{"compound": "Ba2LaBiO6", "space_group": "P21/c", "method": "r2SCAN + SOC", "r2SCAN gap with the coupling [eV]": 2.61, "measured": "Ba2LaBiO6 (phase not stated): optical gap 1.77 eV (powder, diffuse reflectance)"}
{"compound": "elpasolite Rb2NaYF6", "space_group": "Fm-3m, cubic", "method": "r2SCAN + SOC", "r2SCAN gap with the coupling [eV]": 7.59}